orthorhombic Ce$_{2}$Ni$_{7}$RhP (space group Amm2, #38); r²SCAN (remark: the magnetic order is undecided); net magnetisation 0.05 μB per formula unit
tetragonal Ba$_{2}$IrCuO$_{6}$ (space group I4/m, #87); N12 (remark: doubtful; other calculations of this phase find no net moment); net magnetic moment 3.43 μB/formula unit
orthorhombic Y$_{4}$Ir (space group Pbcm, #57); r²SCAN; total magnetic moment 0.96 μB per formula unit
tetragonal Ni$_{9}$AuPb$_{2}$ (space group P4/mmm, #123); r²SCAN (remark: another spin order may be lower); total spin moment 2.68 μB per formula unit
monoclinic sodium chromite (NaCrO$_{2}$) (space group C2/m, #12); HSE; total spin moment per formula unit 0.00 μB
orthorhombic LiSbS$_{2}$ (space group Pnma, #62); r²SCAN; total magnetic moment 0.00 μB per formula unit
AlSbO4 (space group P-421m); r2SCAN+rVV10; magnetic moment per formula unit 0.00 μB
tetragonal TlIBr (space group I4/mmm, #139); r2SCAN+rVV10; total spin moment 0.00 μB per formula unit
hexagonal Ti$_{2}$Ta$_{5}$V$_{2}$Ge$_{3}$C$_{6}$ (space group P6$_{3}$/mmc, #194); r²SCAN (remark: the magnetic order is undecided); M$_{tot}$ per f.u. 0.82 Bohr magnetons
tetragonal MnPt$_{4}$Co$_{5}$ (space group P4/m, #83); v2-sregTM (remark: another spin order may be lower); net magnetic moment 13.29 μB per formula unit
Ce3S4 (space group I-43d); r²SCAN; total spin moment 3.99 μB per formula unit
tetragonal Mn$_{5}$In$_{2}$Al (space group I4/mmm, #139); rVV10 (remark: another spin order may be lower); magnetic moment per formula unit 10.13 μB
orthorhombic MnCH$_{3}$PO$_{3}$·H$_{2}$O (space group Pnma, #62); r2SCAN+rVV10; total magnetic moment 0.00 μB per formula unit
B2 LuIr (space group Pm-3m); r2SCAN+D3; total spin moment per formula unit 0.00 μB
rhombohedral Cs$_{6}$Rb$_{8}$Si$_{4}$Te$_{3}$F$_{24}$ (space group R$\bar{3}$m, #166); r²SCAN; magnetic moment 0.00 μB per formula unit
rhombohedral Sr$_{7}$Ag$_{2}$O$_{12}$ (space group R32, #155); r²SCAN; magnetic moment 0.00 μB per formula unit